Computed values

r2SCAN+rVV10 predicts that rhombohedral InNa₂RbBr₆ in R3 has an energy above hull of 47 meV/atom, a cohesive energy of 2.96 eV/atom and a density of 3.77 g/cm³.
r2SCAN+rVV10 predicts that RbLi2VSe4 in I-42m has an energy above hull of 69 meV/atom, a cohesive energy of 3.59 eV/atom and a density of 3.68 g/cm³.
r2SCAN+U+rVV10 gives CdI2-type TiCl₂ in P3̄m1 an energy above hull of 0.0 meV/atom and a density of 2.86 g/cm³. In the lab, TiCl2 (P-3m1) shows a density of 3.13 g/cm³ (298 K, printed as relative density).
r²SCAN predicts that wollastonite-2M (CaSiO₃) has an energy above hull of 0.0 meV/atom, a cohesive energy of 6.33 eV/atom and a density of 2.91 g/cm³. In the lab, it shows a density of 2.915 g/cm³ (parawollastonite, 298 K).
r2SCAN+rVV10 gives Rb3Ac2BiS6 in C2/m an energy above hull of 3 meV/atom, a cohesive energy of 4.36 eV/atom, a density of 4.95 g/cm³ and a formation energy with spin-orbit coupling of -1.733 eV/atom.
r2SCAN+U predicts that Sr16Mn8O29 in P1 has an energy above hull of 0.0 meV/atom and a density of 5.23 g/cm³.
r2SCAN+rVV10 predicts that (CO2)(Cl2) in C2/m has an energy above hull of 27 meV/atom, a cohesive energy of 4.09 eV/atom and a density of 1.97 g/cm³.
r²SCAN gives orthorhombic MgB₁₂C₂ in Imma an energy above hull of 0.0 meV/atom, a cohesive energy of 6.28 eV/atom and a density of 2.72 g/cm³.
r²SCAN predicts that Ba4GaO in P21/m has an energy above hull of 38 meV/atom, a cohesive energy of 3.36 eV/atom and a density of 4.32 g/cm³.
r²SCAN gives 2H delafossite InCuO₂ an energy above hull of 21 meV/atom, a cohesive energy of 4.32 eV/atom and a density of 6.39 g/cm³.
r²SCAN gives cubic SiP₂O₇ in Pa3̄ an energy above hull of 39 meV/atom, a cohesive energy of 5.60 eV/atom and a density of 2.99 g/cm³. As measured, it has a density of 3.232 g/cm³ (cubic high-temperature form, X-ray density, X-ray powder diffraction).
r2SCAN+rVV10 predicts that orthorhombic InCaTlSe₃ in Cmcm has an energy above hull of 74 meV/atom, a cohesive energy of 3.70 eV/atom, a density of 5.68 g/cm³ and a formation energy with spin-orbit coupling of -1.123 eV/atom.